Calculated properties

crystal; space group; case; theory; remark; formation energy [eV/atom]; lab value
orthorhombic MgHf2ZrN4; Imma; -; r²SCAN; -; -1.79; -
rhombohedral Na4Sm3BiSe8; R-3m; -; r2SCAN+rVV10; -; -1.70; -
Ga2AlB2As5; R3m; R3m order with 10% unlike pairs; SevenNet-0 (machine-learned potential); -; -0.09; -
monoclinic Bi4I; C2/m; -; r2SCAN+rVV10; -; -0.12; -
orthorhombic Y2MgS4; Pnma; -; r²SCAN; -; -2.18; -
monoclinic Ba3CrTa2O9; C2/m; -; r2SCAN+U; -; -3.21; -
tetragonal SrThSb; P4/nmm; -; r2SCAN+rVV10; -; -0.85; -
trigonal Na2PbSe2; P-3m1; -; PET-OMAD-S (machine-learned potential); -; -0.81; -
tetragonal HfMn2P2; I4/mmm; -; PBEsol; -; -0.92; -
monoclinic Na3NdSc2Te6; C2/m; -; r2SCAN+rVV10; -; -1.45; -
orthorhombic Sc3Os3Ge2B; Pnma; -; r²SCAN; -; -0.60; -
trigonal HgSbAs; P3m1; -; optB86b-vdW; -; 0.05; -
orthorhombic CsMgMoF6; Imma; -; r2SCAN+U; -; -3.26; -
cubic ZrNi2Zn20; Fd-3m; -; r²SCAN; -; -0.20; -
monoclinic BaBiCuF7; P21/c; -; r²SCAN; -; -2.87; -
trigonal TiNb2RuN4; P-3m1; -; HSE06; -; -0.85; -
tetragonal LaMoAsO; P4/nmm; -; r²SCAN; -; -1.97; -
tetragonal Ca2AgCuS2F2; P-4m2; -; PBEsol; -; -2.03; -
monoclinic KZrO3; C2/m; -; MACE-MPA-0 (machine-learned potential); -; -2.60; -
orthorhombic Ba3Ag3Cd2GaGe6; F222; -; PET-OMat-S (machine-learned potential); -; -0.37; -
MnGa3; Pnma; -; r²SCAN; -; -0.08; -
tetragonal Tl2CdF4; I4/mmm; -; r²SCAN; -; -2.12; -
ZnMn3O7·3H2O; R-3; -; r2SCAN+U+rVV10; -; -1.50; -
cubic lithium hydride; Fm-3m; -; r²SCAN; -; -0.47; formation enthalpy -21.61 kcal/mol (rock-salt, 298 K)
orthorhombic LaAl; Cmcm; -; HSE06; -; -0.49; -
Cr3Al8; C2/m; -; r²SCAN; -; -0.16; -
monoclinic K2Ba2SCl4; C2/m; -; r²SCAN; -; -2.44; -
Sr4GeTe5; I4/mmm; -; SCAN+rVV10; doubtful: it includes the strain energy of another functional's geometry; -1.50; -
monoclinic vanadium dioxyfluoride; Cc; -; r²SCAN; -; -2.61; -
CsSmZnTe3; Cmcm; -; r2SCAN+rVV10; -; -1.31; -
trigonal In2Ga2NSb3; P3m1; -; PET-OMat-S (machine-learned potential); -; 0.23; -
monoclinic calcium magnesium silicide; P21/m; -; r²SCAN; -; -0.49; -